DFT results

Q: What does r²SCAN+U give for TiV$_2$MoO$_6$ (R3, No. 146)?
A: The conduction-band effective mass is 23.00 m0.

Q: What does r²SCAN give for Ba$_2$MgN$_6$C$_6$O$_6$ (R$\bar{3}$, No. 148)?
A: The conduction-band effective mass is 1.58 m0.

Task: estimate the r²SCAN result for CeNF (P4/nmm, No. 129).
Answer: conduction-band effective mass 15.00 m0

Q: What does rMGGAC give for MgY$_2$SiN$_4$ (I$\bar{4}$2m, No. 121)?
A: The conduction-band effective mass is 0.32 m0.

Task: estimate the r²SCAN+rVV10 result for Cs2RbAg3Sb2 (R-3m).
Answer: conduction-band effective mass 0.43 m0

Q: What does r²SCAN+U+rVV10 give for CsMn2SnBr8 (P-3)?
A: The conduction-band effective mass is 0.39 m0.

Task: estimate the PBEsol result for CsRbLi$_2$S$_2$ (P4mm, No. 99).
Answer: conduction-band effective mass 0.32 m0

Q: What does r²SCAN give for CaSF (I4/mmm, No. 139)?
A: The conduction-band effective mass is 1.30 m0.